Calculated properties

compound  symmetry  functional  remark  result
NiCuSnBi  Pmm2  GGA-PBE  -  conventional cell volume (8 atoms) 157.9 Å³
Cd₃SSe₂  I4̄m2  Stillinger-Weber (force field)  -  conventional cell volume 320.5 Å³; number of formula units Z 2
Ti₃GeO  Pm3̄m  r²SCAN  doubtful  conventional cell volume 68.97 Å³; number of atoms in the cell 5; volume per atom 13.79 Å³
RhSi  P21/c  LAK  -  conventional cell volume 108.0 Å³; number of formula units Z 4
In₂ScAlO₆  P6̄m2  MACE-MPA-0 (machine-learned potential)  -  conventional cell volume 122.7 Å³; number of formula units Z 1
Ca₆CrRuN₆  R3  r²SCAN  -  conventional cell volume (hexagonal axes, 42 atoms) 654.8 Å³
BaHSeI  P63mc  r²SCAN  -  conventional cell volume (Z = 2) 286.9 Å³
V5Al  Cmmm  rMS-RPBEl  -  conventional cell volume (Z = 2) 164.9 Å³